Compound & Space group & Method & Remark & Result \\
\hline
C4H10Sb & P-1 & r2SCAN+rVV10 shifted to the HSE06 gap & - & theoretical absorption threshold measured from the band-gap energy 0.00 eV; direct absorption onset at α = 10 μm⁻¹ 1.90 eV; ideal PCE at 0.5 μm absorber thickness (direct transitions only) 25.4 % \\
ordered LaGa$_{1.5}$Al$_{2.5}$ & Ibam, orthorhombic & DFT (r2SCAN) & - & interband contribution to ε$_2$ at 0.5 eV 60; interband contribution to ε$_2$ at 0.75 eV 53; interband contribution to ε$_2$ at 1 eV 51; interband contribution to ε$_2$ at 1.25 eV 39; interband contribution to ε$_2$ at 1.5 eV 31; interband contribution to ε$_2$ at 2 eV 26 \\
Y3RuAg2 & P4/mmm & DFT (r2SCAN) & metallic, and in good metals electrons carry most of the heat & K/G 2.37; speed of sound (longitudinal) 4.25 km/s; S-wave velocity V$_S$ 2.21 km/s; average sound velocity 2.47 km/s; T$_D$ 261 K; glass limit of κ$_{lat}$ 0.61 W m⁻¹ K⁻¹ \\
BaK$_2$SbH & P4/mmm, tetragonal & r2SCAN+rVV10 shifted to the HSE06 gap & - & zero-frequency electronic refractive index 2.60; electronic dielectric constant 6.77; n at 589 nm 2.94; optical birefringence (λ → ∞) 0.350; birefringence value (Δn) at λ = 589 nm 0.323; direct absorption onset at α = 1 μm⁻¹ 1.25 eV \\
Ni$_8$Tl$_7$Na$_8$GeF$_{48}$ (11$\bar{1}$) & C2, monoclinic & DFT (r2SCAN) & may be polar & E$_{surf}$ 0.46 J m-2 \\
IrTaP$_3$O$_{12}$ & P1, triclinic & r2SCAN and HSE06 & - & maximum squared thickness-shear coupling factor 3.2 %; maximum effective transverse piezoelectric coefficient e$_{31}$,f 0.51 C/m² \\
MnNiAg$_2$O$_4$ & P2/c, monoclinic & r2SCAN+U & - & spontaneous magnetization 0.00 T; ferromagnetic stabilization energy relative to the lowest competing magnetic order -13 meV per magnetic atom \\
CdLaPO & R$\bar{3}$m, rhombohedral & hybrid DFT (HSE06) & - & theoretical minimum vertical gap between the valence and conduction bands 2.20 eV; theoretical band-gap energy (incl. SOC) 2.10 eV \\
Ca2ScO3 & Immm & DFT (r2SCAN) & - & shear modulus 96 GPa; elastic modulus 234 GPa \\
Fe$_2$LuLaO$_6$ & R32, rhombohedral & DFT (LDA) & - & D(E) averaged from about 0.4 eV below to about 0.4 eV above E$_F$ 0.653 states/eV per atom; spin polarization near the Fermi level -58.16 %; max. atomic spin moment m$_s$ 2.739 Bohr magnetons \\
In$_2$FeLi$_3$O$_6$ & C2/m, monoclinic & r2SCAN+U & - & ΔE to next VB (same spin) 0.04 eV \\
Rb3Pr2HoTe6 & C2/m & r2SCAN+rVV10 shifted to the HSE06 gap & 4f levels left out & theoretical absorption threshold measured from the band-gap energy 0.76 eV; direct absorption onset at α = 10 μm⁻¹ 2.80 eV; absorption coefficient at 589 nm from direct transitions 0.00 per μm; ideal PCE at 0.5 μm absorber thickness (direct transitions only) 6.3 % \\